* PbB2O3F2 (P31m): HSE cell volume (Z = 1) 86.40 Å³
* Ni3ZnB2 (C2/m): r²SCAN cell volume (24 atoms) 220.3 Å³
* Rb2ThBr6 (I4/m): r²SCAN cell volume (Z = 2) 698.9 Å³
* Pb3SnTi2O9 (Pmm2): GGA-PBE cell volume (15 atoms) 219.2 Å³
* Sc2B (P-3m1): r2SCAN+D3(BJ) cell volume 62.74 Å³, number of atoms in the cell 3
* WRu3In2 (P4/mmm): SCAN+rVV10 cell volume (6 atoms) 93.99 Å³
* osmium diselenide (Pa-3): r²SCAN cell volume (Z = 4) 213.4 Å³
* CsTlTe (C2/m): r2SCAN+rVV10 cell volume 554.4 Å³, number of atoms in the cell 12, volume per atom 46.20 Å³
* IrZn7 (Fm-3m): SevenNet-l3i5 (machine-learned potential) cell volume (Z = 4) 466.3 Å³
* tetragonal gadolinium oxyhydroxide: r²SCAN cell volume (16 atoms) 176.5 Å³
* Mg2HfZr4 (Cmmm): r²SCAN cell volume 329.1 Å³, number of atoms in the cell 14
* Cs2AgAuCl6 (I4/mmm): r²SCAN cell volume 594.8 Å³, number of atoms in the cell 20, volume per atom 29.74 Å³
* CeYNi4 (F-43m): r²SCAN cell volume (24 atoms) 363.4 Å³, volume per atom 15.14 Å³
* Ho4OsCu3 (Im-3m): r²SCAN cell volume 316.5 Å³, number of formula units Z 2
* DyNi2Ga (Pmma): r²SCAN cell volume (Z = 2) 126.9 Å³
* Mg4LaAl3 (P4/mmm): MS1 cell volume 193.7 Å³, number of atoms in the cell 8